DFT results

1. GaRh5Ti6 in Immm: DFT-r2SCAN unit cell volume 355.9 Å³, number of atoms in the cell 24
2. Ge2Si3 in Imma: MACE-MPA-0 (machine-learned potential) unit cell volume 428.5 Å³, number of atoms in the cell 20
3. β′-AgMg: r2SCAN+rVV10 unit cell volume 35.58 Å³, number of formula units Z 1
4. SnTe (tin(II) telluride) in Pnma: r2SCAN+rVV10 cell volume V 259.0 Å³, number of atoms in the cell 8
5. rocksalt ytterbium monosulfide: r2SCAN, at 300 K with vibrations unit cell volume 174.1 Å³, number of atoms in the cell 8
6. CdPtSn in F-43m: DFT-PBEsol unit cell volume (Z = 4) 255.9 Å³
7. Ca3LaSrBa in I4/mmm: DFT-HSE06 unit cell volume (24 atoms) 1160 Å³
8. SnGaSr in P3m1: DFT-r2SCAN cell volume 86.49 Å³, number of atoms in the cell 3, volume per atom 28.83 Å³
9. Al7P2AsSb4 in R3m: PET-OMat-S (machine-learned potential) unit-cell volume (hexagonal axes) 1109 Å³, number of atoms in the cell 42
10. CeIrGa3 in Fmm2: PET-OMat-S (machine-learned potential) volume of the unit cell (20 atoms) 390.9 Å³, volume per atom 19.54 Å³
11. InZn2LiTe4 in I-42m: HSE06+D3 volume of the conventional unit cell (Z = 2) 464.0 Å³
12. Cu7Zn5 in P-1: DFT-r2SCAN volume of the unit cell 147.4 Å³, number of atoms in the cell 12, volume per atom 12.28 Å³
13. ScCs2AsSe in P-6m2: PET-OMAD-S (machine-learned potential) conventional cell volume 197.0 Å³, number of atoms in the cell 5
14. chalcopyrite CuInSe2 in I-42d: DFT-PBE conventional cell volume 407.6 Å³, number of atoms in the cell 16
15. Rb2CuAlP2 in Ibam: r2SCAN+rVV10 conventional cell volume 552.7 Å³, number of formula units Z 4
16. InRu2Lu3 in P4/mmm: PET-MAD-S 1.6 (machine-learned potential) volume of the unit cell (Z = 1) 120.6 Å³, volume per atom 20.10 Å³
17. LuBiF6 in P-6: DFT-r2SCAN cell volume V (8 atoms) 110.9 Å³
18. PdLaSiGe in Amm2: PET-OMat-S (machine-learned potential) unit-cell volume 330.0 Å³, number of formula units Z 4, volume per atom 20.63 Å³
19. RuLaGe2 in Pnma: DFT-r2SCAN unit cell volume (16 atoms) 328.8 Å³
20. CuErO2 in P2/c: r2SCAN+U unit cell volume (Z = 2) 112.2 Å³
21. CuGaO2 in I-42d: DFT-PBEsol unit cell volume (Z = 4) 186.6 Å³
22. Sn4CrCa23O32 in P2/m: r2SCANh unit-cell volume (60 atoms) 852.0 Å³, volume per atom 14.20 Å³
23. Ga2PSb in P3m1: DFT-r2SCAN unit cell volume 195.2 Å³, number of formula units Z 2
24. HgZn3Te4 in P6_3mc: Stillinger-Weber (force field) conventional cell volume (16 atoms) 474.0 Å³
25. orthorhombic barium orthotitanate in Pnma: DFT-HSE06 cell volume V (28 atoms) 497.0 Å³, volume per atom 17.75 Å³
26. NbBeCsSe4 in I-4: DFT-r2SCAN unit cell volume 439.0 Å³, number of formula units Z 2, volume per atom 31.36 Å³
27. TiCaBr6 in C2: rev-vdW-DF2 cell volume 497.1 Å³, number of atoms in the cell 16
28. Gd2CCl in R-3m: DFT-r2SCAN unit cell volume (hexagonal axes) 243.4 Å³, number of formula units Z 3
29. AgYS2 in P3m1: DFT-PBEsol cell volume 89.19 Å³, number of atoms in the cell 4
30. Fe8TiHf3 in R3m: DFT-r2SCAN cell volume V (hexagonal axes) 510.8 Å³, number of atoms in the cell 36
31. Ni3VN in Pm-3m: DFT-PBE unit cell volume (Z = 1) 54.59 Å³, volume per atom 10.92 Å³
32. MnGeO3 in Pbca: B3LYP unit cell volume (80 atoms) 1020 Å³